Fe3Co5 [Cmmm]
functional: r²SCAN
G: 108 GPa
Young's modulus E: 275 GPa

Mg4SiS6 [Cc, #9]
functional: r²SCAN
G: 21 GPa
Young's modulus E: 54 GPa

Ca6Au5Ge [Cmmm]
functional: r²SCAN
G: 25.5 GPa
Young's modulus E: 66.3 GPa
Poisson's ratio ν: 0.30
density: 7.63 g/cc
bulk modulus −V(∂P/∂V): 54.9 GPa
AU: 0.01

rubidium magnesium oxide Rb2MgO2 [Ibam, #72]
functional: r2SCAN+rVV10
G: 14 GPa
Young's modulus E: 39 GPa

BaCa6O17As4 [R-3m, #166]
functional: r²SCAN
G: 39.2 GPa
Young's modulus E: 103 GPa
Poisson's ratio ν: 0.31
density: 4.00 g/cc
bulk modulus −V(∂P/∂V): 90.6 GPa
AU: 0.30

lanthanum nickel phosphide LaNi8P24 [Pm-3, #200]
functional: r²SCAN
G: 87 GPa
Young's modulus E: 212 GPa

Y2Pd9In intermetallic [P4/mmm, #123]
functional: r²SCAN
G: 50.4 GPa
Young's modulus E: 135 GPa
Poisson's ratio ν: 0.34
density: 10.3 g/cc
bulk modulus −V(∂P/∂V): 144 GPa
AU: 1.0

Y2NbRu5B2 [P4/mbm]
functional: r²SCAN
G: 103 GPa
Young's modulus E: 267 GPa
Poisson's ratio ν: 0.29
density: 9.18 g/cc
bulk modulus −V(∂P/∂V): 213 GPa
AU: 0.11

TiTaW4 intermetallic [Cmmm, #65]
functional: r²SCAN
G: 98.3 GPa
Young's modulus E: 261 GPa
Poisson's ratio ν: 0.33
density: 16.5 g/cc
bulk modulus −V(∂P/∂V): 252 GPa
AU: 0.14

silver tantalum sulfide Ag3TaS4 [P-43m, #215]
functional: r²SCAN
G: 11 GPa
Young's modulus E: 28 GPa

Y2MgSn2 [P4/mbm]
functional: r²SCAN
G: 46.4 GPa
Young's modulus E: 113 GPa
Poisson's ratio ν: 0.21
density: 5.52 g/cc
bulk modulus −V(∂P/∂V): 65.7 GPa
AU: 0.37

strontium tantalum fluoride SrTaF7 [P21/m, #11]
functional: r²SCAN
G: 31 GPa
Young's modulus E: 80 GPa